Computed values

When CaF5Sb (C2/c) is calculated with r2SCAN, the hole mass (along c) is 0.90 m_e, the hole mass (normal to the bc plane) is 1.4 m_e and the hole mass (along b) is 1.7 m_e.
We ran r2SCAN+U on Li3VCl6 (C2) and found that its hole mass (along b) is 3.7 m_e, its hole mass (at 8° from a) is 3.9 m_e and its hole mass (at 8° from the normal to the ab plane) is 11 m_e.
We ran r2SCAN+U+rVV10 on CaCl6MoTl (P-31c) and found that its hole mass (in the ab plane) is 6.3 m_e and its hole mass (along c) is 6.3 m_e.
We ran r2SCAN+rVV10 on Ba2PaS6Tm (P21/c) and found that its hole mass (at 15° from the normal to the ab plane) is 2.8 m_e, its hole mass (at 15° from a) is 3.8 m_e and its hole mass (along b) is 4.5 m_e.
When SnP3O9 (P312) is calculated with r2SCAN, the hole mass (along c) is 22 m_e.
We ran r2SCAN+rVV10 on Pt2S3Tl (R-3m) and found that its hole mass (in the ab plane) is 1.3 m_e and its hole mass (along c) is 0.42 m_e.
We ran r2SCAN on KP2PuS7 (P21/c) and found that its hole mass (along c) is 26 m_e.
We ran r2SCAN+U on Cr(SO4)F (P-1) and found that its hole mass (along b) is 2.6 m_e and its hole mass (at 9° from a) is 31 m_e.
We ran r2SCAN+rVV10 on AcHI2 (R3m) and found that its hole mass (in the ab plane) is 1.7 m_e and its hole mass (along c) is 2.9 m_e.
When Al2GaTe3 (C2/m) is calculated with r2SCAN+rVV10, the hole mass (at 6° from a) is 0.48 m_e, the hole mass (along b) is 1.4 m_e and the hole mass (at 6° from the normal to the ab plane) is 4.9 m_e.
When SiC6N4H8F6 (Cmmm) is calculated with r2SCAN+rVV10, the hole mass (along b) is 0.71 m_e and the hole mass (along a) is 2.1 m_e.
When BrErH2O2 (P21/m) is calculated with r2SCAN+rVV10, the hole mass (at 5° from a) is 0.75 m_e, the hole mass (along b) is 3.4 m_e and the hole mass (at 5° from the normal to the ab plane) is 7.0 m_e.
We ran r2SCAN+rVV10 on CuSnTe3Y (P21/m) and found that its hole mass (along b) is 0.42 m_e, its hole mass (at 5° from [101]) is 2.1 m_e and its hole mass (at 2° from [10−1]) is 2.7 m_e.
We ran r2SCAN on Cs2LiPdF6 (C2/m) and found that its hole mass (along b) is 21 m_e and its hole mass (at 2° from c) is 30 m_e.
We ran r2SCAN+rVV10 on I3NbO (C2) and found that its hole mass (along b) is 0.37 m_e, its hole mass (at 5° from the normal to the ab plane) is 4.7 m_e and its hole mass (at 5° from a) is 39 m_e.
When Li2BrCl (P-4m2) is calculated with r2SCAN, the hole mass (in the ab plane) is 1.4 m_e and the hole mass (along c) is 9.8 m_e.
When AgHf(BO3)2 (C2/c) is calculated with r2SCAN, the hole mass (at 3° from c) is 2.1 m_e, the hole mass (at 3° from the normal to the bc plane) is 6.0 m_e and the hole mass (along b) is 38 m_e.
We ran r2SCAN on Br2C3Ca3 (Cmcm) and found that its hole mass (along a) is 0.76 m_e, its hole mass (along c) is 5.4 m_e and its hole mass (along b) is 9.1 m_e.
When CrP2RbS2Se5 (C2) is calculated with r2SCAN+rVV10, the hole mass (at 2° from [101]) is 0.62 m_e and the hole mass (at 19° from [10−1]) is 11 m_e.
We ran r2SCAN+rVV10 on InGaS3 (C2/m) and found that its hole mass (at 19° from a) is 0.82 m_e, its hole mass (at 19° from the normal to the ab plane) is 4.2 m_e and its hole mass (along b) is 4.8 m_e.
We ran r2SCAN on AsClF6Hg (C2) and found that its hole mass (along c) is 2.0 m_e.
We ran r2SCAN+rVV10 on fibrous red P (P-1) and found that its hole mass (at 31° from the normal to the bc plane) is 0.55 m_e, its hole mass (at 38° from b) is 1.1 m_e and its hole mass (at 44° from a) is 3.5 m_e.
When CmAsO4 (I41/a) is calculated with r2SCAN, the hole mass (in the ab plane) is 7.2 m_e and the hole mass (along c) is 6.7 m_e.
When In2K3O6Rh (C2/m) is calculated with r2SCAN, the hole mass (along b) is 5.0 m_e, the hole mass (at 6° from the normal to the bc plane) is 6.0 m_e and the hole mass (at 6° from c) is 13 m_e.